* 1T-TiTe2 (space group P-3m1): rev-vdW-DF2 cell volume (Z = 1) 79.59 Å³, volume per atom 26.53 Å³
* Al2TiO5 (space group Pnma, #62): r2SCAN cell volume (Z = 4) 331.5 Å³
* CuGeSeTe (space group P4/mmm): PET-OMat-S (machine-learned potential) cell volume 86.24 Å³, number of formula units Z 1
* FrAl2F7 (space group P2/m, #10): r2SCAN cell volume 152.6 Å³, number of atoms in the cell 10, volume per atom 15.26 Å³
* half-Heusler TaRuSb: PET-OMAD-S (machine-learned potential) cell volume 229.6 Å³, number of formula units Z 4
* ZrTiSn (space group P4/nmm, #129): r²SCAN+SOC cell volume 125.7 Å³, number of formula units Z 2
* Al2GaNb3N8 (space group Pm): PBE cell volume 195.6 Å³, number of atoms in the cell 14, volume per atom 13.97 Å³
* CoFe (space group Pm-3m, #221): r2SCAN cell volume (Z = 1) 22.87 Å³
* K2NiP2 (space group Pnma, #62): r2SCAN cell volume 487.6 Å³, number of formula units Z 4
* Li2BiSbO6 (space group R3, #146): PBEsol cell volume (hexagonal axes) 357.3 Å³, number of formula units Z 3
* BiIn17Mo3O36 (space group P1, #1): HSE06 cell volume (Z = 1) 710.2 Å³
* Cr3Sn (space group Pm-3n, #223): PBEsol cell volume (8 atoms) 106.1 Å³
* RbSb2 (space group C2/m): r²SCAN+rVV10 cell volume (Z = 4) 480.4 Å³
* Ba4PtSi3 (space group Pmm2, #25): r2SCAN cell volume (8 atoms) 253.6 Å³
* TiIr2Al (space group Fm-3m, #225): rVV10 cell volume 237.0 Å³, number of atoms in the cell 16
* CaAu4ZnAl2 (space group R-3m, #166): r2SCAN cell volume (hexagonal axes, Z = 3) 449.0 Å³, volume per atom 18.71 Å³
* LaY5SbAs5 (space group P1, #1): PBEsol cell volume 304.0 Å³, number of formula units Z 1, volume per atom 25.34 Å³
* Be2Ge2PAs3 (space group C2, #5): r2SCAN cell volume 307.2 Å³, number of formula units Z 2
* TlBiTe2 (space group R-3m, #166): r²SCAN+rVV10 cell volume (hexagonal axes) 418.1 Å³, number of atoms in the cell 12
* NiAu2Si (space group I4/mmm): MACE-MPA-0 (machine-learned potential) cell volume 119.7 Å³, number of formula units Z 2
* In9AlGa2N12 (space group P31m, #157): PBEsol cell volume (24 atoms) 343.3 Å³
* K2Zr4O3N3 (space group P-3m1, #164): r2SCAN cell volume (Z = 2) 327.8 Å³
* CO2 (space group P42/mnm, #136): optB86b-vdW cell volume (6 atoms) 84.16 Å³
* Zr4RuSi4 (space group C2/m, #12): PBEsol cell volume (18 atoms) 302.5 Å³
* SnBiSbTe4 (space group R3m): LDA cell volume (hexagonal axes, 21 atoms) 667.3 Å³
* YCuS2 (space group R-3m, #166): PBE cell volume (hexagonal axes, 12 atoms) 309.8 Å³, volume per atom 25.82 Å³
* In3Al3AsSb5 (space group P3m1): LDA cell volume (Z = 1) 361.1 Å³, volume per atom 30.10 Å³
* CsCl-type TiRu: PBEsol cell volume 28.26 Å³, number of formula units Z 1
* Mn5RuN2 (space group Cmmm, #65): r2SCAN cell volume 190.6 Å³, number of formula units Z 2
* V2GeC (space group R3m): r2SCAN cell volume (hexagonal axes, 12 atoms) 140.3 Å³
* ordered GaP0.6As0.4 (space group R3m, #160): PBEsol+D3(BJ) cell volume (hexagonal axes) 628.3 Å³, number of atoms in the cell 30
* KPdTaSe3 (space group Cmcm, #63): optB86b-vdW cell volume 541.9 Å³, number of formula units Z 4